DFT results

| compound | symmetry | case | functional | component of the lattice thermal conductivity tensor along c at room temperature (DFT-HSE06, BTE) [W m-1 K-1] |
|---|---|---|---|---|
| MoIn2O6 | #136 | temperature: 300 | DFT-HSE06 | 5.57 |
| Sr2Al2TiGeO6(BO3)2 | P-3 | temperature: 300 | DFT-HSE06 | 1.82 |
| zinc-blende beryllium telluride | - | temperature: 300 | DFT-HSE06 | 87.16 |
| dicalcium stannate (Ca2SnO4) | #61 | temperature: 300 | DFT-HSE06 | 5.91 |